r2SCAN gives indium monoarsenide (InAs) [Pbam] a unit cell volume (16 atoms) of 466.6 Å³.
LDA gives In₅Te₆ [C2/m] a unit cell volume (Z = 2) of 648.8 Å³.
r2SCAN predicts that V3Mo2Cr4 [P-3m1] has a unit cell volume (9 atoms) of 115.8 Å³.
r2SCAN gives SrCaNi8Sn4 [I422] a unit cell volume of 465.6 Å³ and a number of atoms in the cell of 28.
r2SCAN predicts that CaAs₂O₆ [P4₂/mnm] has a unit cell volume (18 atoms) of 190.4 Å³.
r2SCAN+D3(BJ) predicts that gallium monosulfide (GaS) [P6̄m2] has a unit cell volume of 171.5 Å³ and a number of atoms in the cell of 8.
PET-OMat-S (machine-learned potential) gives Ca₃Sb₂P [P6₃] a unit cell volume (Z = 2) of 361.6 Å³ and a volume per atom of 30.13 Å³.
HSE06+D3(BJ) gives C₄H₆N₄O₃S₂ [P1̄] a unit cell volume of 407.9 Å³ and a number of atoms in the cell of 38.
PBEsol predicts that YZn₂Si [Amm2] has a unit cell volume of 277.9 Å³ and a number of formula units Z of 4.
SevenNet-l3i5 (machine-learned potential) gives CaGeAs₂O₈ [C2/m] a unit cell volume of 314.5 Å³, a number of formula units Z of 2 and a volume per atom of 13.11 Å³.
r2SCAN predicts that RbKNaCuF₆ [F4̄3m] has a unit cell volume of 564.9 Å³, a number of atoms in the cell of 40 and a volume per atom of 14.12 Å³.
r2SCAN predicts that TaMn4Co10Ge5 [R-3m] has a unit cell volume (hexagonal axes, 60 atoms) of 711.0 Å³.